Compound & Space group & System & Theory & Share of the lattice thermal conductivity that is tunnelling between modes at 300 K by the Boltzmann equation in a learned potential [%] & Share of the heat-carrying phonons' scattering that is by four-phonon collisions at 300 K by the Boltzmann equation in a learned potential [%] & Free path beyond which half of the heat is carried at 300 K by the Boltzmann equation in a learned potential [nm] & Lattice thermal conductivity along a at 300 K by the Boltzmann equation in a learned potential [W/(m K)] & Lattice thermal conductivity along b at 300 K by the Boltzmann equation in a learned potential [W/(m K)] & Lattice thermal conductivity along c at 300 K by the Boltzmann equation in a learned potential [W/(m K)] & experiment \\
\hline
hexagonal ZnS & P6₃mc & temperature: 300 & Boltzmann equation in PET-MAD, on a structure that the potential relaxed and DFT didn't & 0.18 & 22.0 & 435.6 & 41.71 & 41.71 & 42.37 & ZnS (phase not stated): thermal conductivity 0.26 W/(cm K), or 26 W/(m K) (300 K); ZnS (wurtzite, P63mc): thermal conductivity 27 W/(m K) (in the basal plane) \\